Ag₄Zn₃Ga₄ (space group No. 47) was studied in r2SCAN meta-GGA, where its Ag 4d partial density of states at the Fermi level per eV per Ag atom equals 0.053, its Zn 3d partial density of states at the Fermi level per eV per Zn atom equals 0.008, its Ga 4s partial density of states at the Fermi level per eV per Ga atom equals 0.091 and its Ga 4p partial density of states at the Fermi level per eV per Ga atom equals 0.34.
The (001) surface of In₄As₃Te (space group No. 121) (half a plane of In termination above AsTe) was studied in r2SCAN+rVV10, where its work function φ equals 4.54 eV.
EuMgPb (space group No. 62) was studied in r2SCAN meta-GGA, where its Eu 5d partial density of states at the Fermi level per eV per Eu atom equals 0.27, its Eu 4f partial density of states at the Fermi level per eV per Eu atom equals 0.34, its Pb 6s partial density of states at the Fermi level per eV per Pb atom equals 0.007 and its Pb 6p partial density of states at the Fermi level per eV per Pb atom equals 0.15.
Within HSE06 hybrid DFT, GeSiCSn (space group No. 156) is found to have a wavenumber of the lowest-lying optical phonon at the Brillouin zone centre (negative if imaginary) of 83.54 cm⁻¹.
Fe₂P₂O₇ (ferrous pyrophosphate) (space group No. 14) was studied in r2SCAN meta-GGA (remark: doubtful), where its harmonic mean of the directional hole effective masses equals 8.661 m0.
K₂CdSiO₄ (space group No. 82) was studied in MACE-MPA-0 (machine-learned potential) (remark: doubtful: it relaxed to a cell whose proportions differ from the given one's by over 8%), where its formation energy equals -2.14 eV atom⁻¹.
ScH₂Br (space group No. 166) (at a temperature of 300 K) was studied in r2SCAN+rVV10, where its third-order force as a percentage of the second-order force for classical thermal displacements equals 18, its Γ_4ph as a percentage of Γ_total for heat-carrying phonons equals 6 and its percentage contribution of tunneling to thermal conductivity equals 3.
Within r2SCAN meta-GGA, LaCuAl6 (space group P4/mmm) is found to have an unscreened Drude plasma frequency ħω_p of 3.84 eV, a minimum unscreened plasma energy over polarizations of 3.25 eV, a lowest bulk plasmon energy of 14.42 eV, an absorptance averaged over the solar spectrum in the opaque limit of 38 %, a daylight transmittance of a 10 nm film of 15 % and a spectral width of the hyperbolic regime of 0.00 eV.